DFT results

Ga1 N5 Sr6 (P6_3/mcm), at a temperature of 300 K by DFT-r2SCAN -> 50% quantile of the κ_L-weighted phonon frequency distribution for a 100 nm grain size 61 cm-1, 90% quantile of the κ_L-weighted phonon frequency distribution for a 100 nm grain size 146 cm-1
CrBe2 Laves phase, at a temperature of 600 K by DFT-r2SCAN -> 50% quantile of the κ_L-weighted phonon frequency distribution for a 100 nm grain size 169 cm-1, 90% quantile of the κ_L-weighted phonon frequency distribution for a 100 nm grain size 493 cm-1